Li-Ce-In compound LiCe2In3 (P6_3/mmc) by r2SCAN → hull distance 0.0 meV/atom, energy of cohesion 3.31 eV per atom, DOS at E_F 0.62 per eV per atom, Sommerfeld parameter γ from the bare DOS at E_F 8.82 mJ/(mol K²), density ρ 6.90 g cm⁻³
Sr-Cu-Zn compound SrCuZn2 (R-3m) by r2SCAN → hull distance 13 meV/atom, energy of cohesion 2.36 eV per atom, DOS at E_F 0.49 per eV per atom, Sommerfeld parameter γ from the bare DOS at E_F 4.60 mJ/(mol K²), density ρ 5.41 g cm⁻³
U-Pd-Ga compound U4PdGa12 (Im-3m) by r2SCAN → hull distance 0.0 meV/atom, energy of cohesion 4.01 eV per atom, DOS at E_F 0.34 per eV per atom, Sommerfeld parameter γ from the bare DOS at E_F 13.4 mJ/(mol K²), density ρ 9.84 g cm⁻³, DFT+SOC formation energy -0.473 eV per atom
Cu-Al compound CuAl (P2_1/m) by r2SCAN → hull distance 73 meV/atom, energy of cohesion 3.91 eV per atom, DOS at E_F 0.21 per eV per atom, Sommerfeld parameter γ from the bare DOS at E_F 0.98 mJ/(mol K²), density ρ 5.55 g cm⁻³ [expt.: CuAl (body-centered orthorhombic): density 5.13 g/cm³]
strontium platinum gold antimonide Sr2Pt4AuSb3 (P-4m2) by r2SCAN → hull distance 1 meV/atom, energy of cohesion 4.53 eV per atom, DOS at E_F 0.38 per eV per atom, Sommerfeld parameter γ from the bare DOS at E_F 8.9 mJ/(mol K²), density ρ 11.04 g cm⁻³, DFT+SOC formation energy -0.764 eV per atom
Sc-Nb-Mo compound ScNbMo4 (F-43m) by r2SCAN → hull distance 54 meV/atom, energy of cohesion 5.50 eV per atom, DOS at E_F 0.45 per eV per atom, Sommerfeld parameter γ from the bare DOS at E_F 6.30 mJ/(mol K²), density ρ 8.24 g cm⁻³
barium rhodium platinum germanide Ba2RhPtGe (P4/nmm) by r2SCAN → hull distance 30 meV/atom, energy of cohesion 4.60 eV per atom, DOS at E_F 0.36 per eV per atom, Sommerfeld parameter γ from the bare DOS at E_F 4.20 mJ/(mol K²), density ρ 7.42 g cm⁻³, DFT+SOC formation energy -0.754 eV per atom
AlB2-type zirconium diboride (ZrB2) (P6/mmm) by r2SCAN → hull distance 0.0 meV/atom, energy of cohesion 7.09 eV per atom, DOS at E_F 0.09 per eV per atom, Sommerfeld parameter γ from the bare DOS at E_F 0.66 mJ/(mol K²), density ρ 6.07 g cm⁻³ [expt.: cohesive energy 484.15 kcal/mol (derived from formation enthalpy at 298 K), Sommerfeld coefficient 0.93 mJ/(mol K²), density 6.2 g/cm³]
Pd6CuAs (I4/mmm) by r2SCAN → hull distance 57 meV/atom, energy of cohesion 4.10 eV per atom, DOS at E_F 0.51 per eV per atom, Sommerfeld parameter γ from the bare DOS at E_F 9.52 mJ/(mol K²), density ρ 11.13 g cm⁻³
lanthanum tin germanide LaSnGe2 (P4/mmm) by r2SCAN → hull distance 138 meV/atom, energy of cohesion 4.17 eV per atom, DOS at E_F 0.55 per eV per atom, Sommerfeld parameter γ from the bare DOS at E_F 5.24 mJ/(mol K²), density ρ 7.03 g cm⁻³, DFT+SOC formation energy -0.435 eV per atom
Hf-Mn-Pd compound Hf2MnPd9 (P4/mmm) by r2SCAN → hull distance 0.0 meV/atom, energy of cohesion 5.13 eV per atom, DOS at E_F 0.30 per eV per atom, Sommerfeld parameter γ from the bare DOS at E_F 8.4 mJ/(mol K²), density ρ 12.22 g cm⁻³, DFT+SOC formation energy -0.725 eV per atom
MoRh6Pt2 (C2/m) by r2SCAN → hull distance 43 meV/atom, energy of cohesion 5.67 eV per atom, DOS at E_F 0.99 per eV per atom, Sommerfeld parameter γ from the bare DOS at E_F 20.97 mJ/(mol K²), density ρ 14.34 g cm⁻³, DFT+SOC formation energy -0.155 eV per atom